Calculated properties

HgNZr2 in Cmcm | rev-vdW-DF2 (remark: doubtful: it includes the strain energy of another functional's geometry) | formation energy: -1.18 eV/atom
CuH2O12Se4Sr2 in P-1, neutral O vacancy, 2i site at (0.13, 0.8, 0.75), O-rich conditions | r²SCAN | formation energy: 2.52 eV
barium tetragermanate-type BaO9Si4 in P321 | r2SCAN + spin-orbit coupling | valence spin splitting: 0.00 meV | conduction spin splitting: 0.00 meV
CoSi2Tm in Cmcm | r²SCAN | superconducting temperature at other mu star without 4f moments (0.10): 1.6 K | superconducting temperature at other mu star without 4f moments (0.16): 0.37 K
Au8In3 in C2/m | r²SCAN | unscreened plasma energy of free electrons: 7.26 eV | least unscreened plasma energy over polarisations: 6.88 eV | plasmonic quality −ε1/ε2 at 633 nm: 1.3 | sunlight absorbed by an opaque piece: 21 % | daylight through a 10 nm film: 27 % | width of hyperbolic range: 0.00 eV
Al2As6Sr5(041) surface in Pbam, Al termination above As | r2SCAN+rVV10 | outer atoms move out from slab middle (Al): -0.53 Å
GeIr2Na2S6 in C2/m | r²SCAN | electron mass (at 6° from the normal to the bc plane): 1.3 m_e | electron mass (along b): 1.4 m_e | electron mass (at 6° from c): 3.3 m_e
Ca2PtAg in P21/m | r²SCAN | bulk modulus: 53 GPa
InLa7 in Fm-3m | MS0 | density of states within about 0.2 eV of the Fermi level: 1.250 states/eV per atom
InLa3Ni in C2/m | r²SCAN | electrons per atom (filled shells, La 5d): 2.3 | band centre from the Fermi level (filled shells, La 5d): -1.44 eV | electrons per atom (filled shells, La 4f): 0.1 | band centre from the Fermi level (filled shells, La 4f): -1.20 eV | electrons per atom (filled shells, Ni 3d): 8.8 | band centre from the Fermi level (filled shells, Ni 3d): -2.02 eV
LaRh3B2 in P6/mmm, (10-10) surface, ending in B over 2 Rh and, on the other side, ending in LaRh over B | r²SCAN | mean surface energy: 1.99 J/m² | mean tensile surface stress averaged over directions: 1.7 N/m
BiCd2Cs4Mg2Sb3 in Fmm2, at a pressure of 1.5 GPa | HSE | theoretical band gap: 0.64 eV
Co5Sb5Ta4 in I-4 | r²SCAN | bulk modulus: 160 GPa
bismuth(III) oxide (Bi2O3) in P-42_1c, p-type carriers | r2SCAN + spin-orbit coupling (remark: The holes are so heavy that they may hop rather than move in bands, which the calculation assumes) | Seebeck coefficient at 300 K (doping 1e+18 per cm³): 743 μV/K | Seebeck coefficient at 300 K (doping 1e+19 per cm³): 545 μV/K | Seebeck coefficient at 300 K (doping 1e+20 per cm³): 349 μV/K | Seebeck coefficient at 300 K (doping 1e+21 per cm³): 169 μV/K
PdRh5Sn3 in P6_3/mcm | r²SCAN | resistivity times mean free path along worst axis: 20.6 ×10⁻¹⁶ Ω m²
Cl4MgRb2 in Pnma | r²SCAN | electronic permittivity by r2SCAN: 2.06